When Ga2InZn3 (C2/m, no. 12) is calculated with r2SCAN meta-GGA, the energy above the convex hull is 101 meV/atom, the energy of cohesion is 1.98 eV atom⁻¹, the density of states at the Fermi level is 0.32 per eV per atom, the band value of the electronic specific heat coefficient is 4.50 mJ/(mol K²) and the mass per unit volume is 6.86 g/cm3.
We ran r2SCAN meta-GGA on CuHf4C2S (P-6m2, no. 187) and found that its energy above the convex hull is 99 meV/atom, its energy of cohesion is 6.91 eV atom⁻¹, its density of states at the Fermi level is 0.55 per eV per atom, its band value of the electronic specific heat coefficient is 10.32 mJ/(mol K²), its mass per unit volume is 11.42 g/cm3 and its energy of formation including the spin-orbit interaction is -0.976 eV atom⁻¹.
We ran r2SCAN meta-GGA on PtIrCa (Imma, no. 74) and found that its energy above the convex hull is 10 meV/atom, its energy of cohesion is 5.74 eV atom⁻¹, its density of states at the Fermi level is 0.50 per eV per atom, its band value of the electronic specific heat coefficient is 3.51 mJ/(mol K²), its mass per unit volume is 13.02 g/cm3 and its energy of formation including the spin-orbit interaction is -0.765 eV atom⁻¹.
When Al3ZnY3Ge2 (P-62m, no. 189) is calculated with r2SCAN meta-GGA, the energy above the convex hull is 7 meV/atom, the energy of cohesion is 4.28 eV atom⁻¹, the density of states at the Fermi level is 0.34 per eV per atom, the band value of the electronic specific heat coefficient is 7.29 mJ/(mol K²) and the mass per unit volume is 5.16 g/cm3.
We ran r2SCAN+U+rVV10 on Cu4Pb3CsCl12 (R32, no. 155) and found that its energy above the convex hull is 120 meV/atom, its density of states at the Fermi level is 0.33 per eV per atom, its band value of the electronic specific heat coefficient is 15.6 mJ/(mol K²), its mass per unit volume is 3.87 g/cm3 and its energy of formation including the spin-orbit interaction is -1.031 eV atom⁻¹.
When AuZn (I41/amd) is calculated with r2SCAN meta-GGA, the energy above the convex hull is 12 meV/atom, the energy of cohesion is 2.67 eV atom⁻¹, the density of states at the Fermi level is 0.18 per eV per atom, the band value of the electronic specific heat coefficient is 0.82 mJ/(mol K²), the mass per unit volume is 13.92 g/cm3 and the energy of formation including the spin-orbit interaction is -0.234 eV atom⁻¹. Experimentally, AuZn (Pm-3m) has a formation enthalpy of -46.1 kJ/mol (298 K).
We ran r2SCAN meta-GGA on HfScS3 (P21/m, no. 11) and found that its energy above the convex hull is 62 meV/atom, its energy of cohesion is 5.78 eV atom⁻¹, its density of states at the Fermi level is 0.54 per eV per atom, its band value of the electronic specific heat coefficient is 6.35 mJ/(mol K²), its mass per unit volume is 5.06 g/cm3 and its energy of formation including the spin-orbit interaction is -1.928 eV atom⁻¹.
When Zn4Au2Mg (R-3m, no. 166) is calculated with r2SCAN meta-GGA, the energy above the convex hull is 29 meV/atom, the energy of cohesion is 2.32 eV atom⁻¹, the density of states at the Fermi level is 0.26 per eV per atom, the band value of the electronic specific heat coefficient is 4.20 mJ/(mol K²), the mass per unit volume is 9.73 g/cm3 and the energy of formation including the spin-orbit interaction is -0.272 eV atom⁻¹.
We ran r2SCAN meta-GGA on Au3Pd2Sr (P6/mmm, no. 191) and found that its energy above the convex hull is 0.0 meV/atom, its energy of cohesion is 3.92 eV atom⁻¹, its density of states at the Fermi level is 0.26 per eV per atom, its band value of the electronic specific heat coefficient is 3.72 mJ/(mol K²), its mass per unit volume is 12.26 g/cm3 and its energy of formation including the spin-orbit interaction is -0.553 eV atom⁻¹.
We ran r2SCAN meta-GGA on CaScAl2 (P4/mmm) and found that its energy above the convex hull is 69 meV/atom, its energy of cohesion is 3.66 eV atom⁻¹, its density of states at the Fermi level is 0.48 per eV per atom, its band value of the electronic specific heat coefficient is 4.52 mJ/(mol K²) and its mass per unit volume is 2.61 g/cm3.
When BaIr2O6 (R3) is calculated with r2SCAN meta-GGA, the energy above the convex hull is 44 meV/atom, the energy of cohesion is 5.09 eV atom⁻¹, the density of states at the Fermi level is 0.29 per eV per atom, the band value of the electronic specific heat coefficient is 6.12 mJ/(mol K²), the mass per unit volume is 7.37 g/cm3 and the energy of formation including the spin-orbit interaction is -1.411 eV atom⁻¹.
When CuIr2O6 (P321) is calculated with r2SCAN meta-GGA, the energy above the convex hull is 66 meV/atom, the energy of cohesion is 4.68 eV atom⁻¹, the density of states at the Fermi level is 0.59 per eV per atom, the band value of the electronic specific heat coefficient is 12.42 mJ/(mol K²), the mass per unit volume is 9.95 g/cm3 and the energy of formation including the spin-orbit interaction is -0.799 eV atom⁻¹.
We ran r2SCAN meta-GGA on EuSrN4 (C2, no. 5) and found that its energy above the convex hull is 10 meV/atom, its energy of cohesion is 4.58 eV atom⁻¹, its density of states at the Fermi level is 0.43 per eV per atom, its band value of the electronic specific heat coefficient is 6.12 mJ/(mol K²) and its mass per unit volume is 5.63 g/cm3.
We ran r2SCAN meta-GGA on AgPd8La3 (R3m, no. 160) and found that its energy above the convex hull is 21 meV/atom, its energy of cohesion is 4.70 eV atom⁻¹, its density of states at the Fermi level is 0.33 per eV per atom, its band value of the electronic specific heat coefficient is 9.4 mJ/(mol K²) and its mass per unit volume is 9.87 g/cm3.
When Ca6SrBa10 (C2/m, no. 12) is calculated with r2SCAN meta-GGA, the energy above the convex hull is 51 meV/atom, the energy of cohesion is 2.00 eV atom⁻¹, the density of states at the Fermi level is 0.98 per eV per atom, the band value of the electronic specific heat coefficient is 39.3 mJ/(mol K²) and the mass per unit volume is 2.84 g/cm3.
We ran r2SCAN meta-GGA on SnMgCuS4 (Imma, no. 74) and found that its energy above the convex hull is 95 meV/atom, its energy of cohesion is 3.65 eV atom⁻¹, its density of states at the Fermi level is 0.61 per eV per atom, its band value of the electronic specific heat coefficient is 10.15 mJ/(mol K²), its mass per unit volume is 4.00 g/cm3 and its energy of formation including the spin-orbit interaction is -0.691 eV atom⁻¹.